First-principles data

RbSrBi (space group P4/nmm) by PBE -> net magnetic moment 0.00 μB/formula unit
ZnAl₂GeN₄ (space group I4̄) by r²SCAN -> net magnetic moment 0.00 μB/formula unit
K₃CeP₂S₈ (space group P2₁/c) by PBEsol -> net magnetic moment 1.00 μB/formula unit
NiPd₆In₅ (space group Immm) by r²SCAN -> net magnetic moment 0.00 μB/formula unit
sulfur(IV) chloride (SCl₄) (space group R3m) by r2SCAN+D4 -> net magnetic moment 0.00 μB/formula unit
NaBaMnRuO6 (space group F-43m) by r²SCAN -> net magnetic moment 0.07 μB/formula unit
NaVO2 (space group C2/m) by PBEsol -> net magnetic moment 0.00 μB/formula unit
CuZn₂GaSe₄ (space group P222₁) by r2SCAN+rVV10 -> net magnetic moment 0.00 μB/formula unit
iron monosilicide (FeSi) (space group Fm3̄m) by HSE06 (remark: not the ground state) -> net magnetic moment 2.90 μB/formula unit
HfZrTi₂V₂Ru₂ (space group P4̄m2) by LDA -> net magnetic moment 0.00 μB/formula unit
Ti₂VMo₂ (space group I4/mmm) by r²SCAN (remark: the magnetic order is undecided) -> net magnetic moment 0.00 μB/formula unit
NaAu2Tl (space group Pmma) by r²SCAN -> net magnetic moment 0.00 μB/formula unit